Crystal & Space group & Method & Remark & Magnetic moment per formula unit [μB] \\
\hline
A15 vanadium-gallium & - & DFT-PBEsol & doubtful; other calculations of this phase find no net moment & 0.62 \\
rhombohedral Rh2NiBa & R-3m, no. 166 & DFT-r2SCAN & - & 0.00 \\
cubic Cu6GdNaO8 & Pm-3, no. 200 & DFT-r2SCAN & - & 0.00 \\
triclinic thionyl dichloride (SOCl2) & P-1, no. 2 & r2SCAN+D4 & - & 0.00 \\
trigonal Pt3Cd2HgTe6Cl6 & P-31m, no. 162 & r2SCAN+rVV10 & - & 0.00 \\
KInP & C2/m & r2SCAN+rVV10 & - & 0.00 \\
ErZrCo2 & Amm2 & DFT-PBEsol & another spin order may be lower & 2.84 \\
BiMnSbO6 & P312 & r2SCAN+rVV10 & - & 0.00 \\
tetragonal Mn2SSe & I4_1/amd, no. 141 & DFT-r2SCAN & not the ground state & 9.98 \\
orthorhombic Pt3Ni2Ru & Amm2, no. 38 & DFT-HSE06 & another spin order may be lower & 5.22 \\
monoclinic Hf2Si3Bi2 & P2_1/c, no. 14 & r2SCAN+rVV10 & - & 0.00 \\
monoclinic Fe2SiO4F2 & C2, no. 5 & DFT-PBE & - & 0.00 \\
A15 Nb3Pb & Pm-3n & revPBE+D3 & - & 0.00 \\
NaCrH3 & Pnma & DFT-r2SCAN & - & 0.00 \\
monoclinic TaLuLiN3 & C2, no. 5 & DFT-HSE06 & - & 0.00 \\
rhombohedral CrAuS2 & R-3m, no. 166 & DFT-PBEsol & - & 0.00 \\
rhombohedral MnMgSe2 & R-3m, no. 166 & DFT-r2SCAN & - & 0.00 \\
tetragonal Cr2Ti3C2N3 & I4mm, no. 107 & DFT-HSE06 & another spin order may be lower & 5.27 \\
triclinic HgTl3TeO5 & P-1, no. 2 & r2SCAN+rVV10 & - & 0.00 \\
trigonal Ni8Co3Fe & P-31m, no. 162 & DFT-PBEsol & - & 12.64 \\
tetragonal GaPt5Hf & P4/mmm, no. 123 & DFT-r2SCAN & - & 0.00 \\
orthorhombic CdCo2Nd & Pmma, no. 51 & DFT-r2SCAN & 4f moments left out; another spin order may be lower & 3.08 \\
orthorhombic BeTa3B3 & Cmcm, no. 63 & DFT-r2SCAN & - & 0.00 \\
triclinic Sc6CoI10 & P-1, no. 2 & r2SCAN+rVV10 & - & 1.00 \\
orthorhombic Co7Ti2 & Fmmm, no. 69 & optB86b-vdW & - & 6.92 \\
monoclinic FeLiSe2O8 & C2/m, no. 12 & DFT-r2SCAN & other calculations of this phase find no net moment & 4.99 \\
trigonal ZnRe & P-3m1, no. 164 & DFT-r2SCAN & - & 0.00 \\
tetragonal Ti3HfBa4O12 & I4mm, no. 107 & r2SCAN+rVV10 & - & 0.00 \\
orthorhombic MnCaSbBr & Pmm2, no. 25 & DFT-PBEsol & not the ground state & 4.93 \\
FeCoSi & P-62m & DFT-r2SCAN & - & 3.09 \\
half-Heusler BiNiNd & - & N12 & other calculations of this phase find no net moment & 3.21 \\
half-Heusler MgLiAs & - & DFT-HSE06 & - & 0.00 \\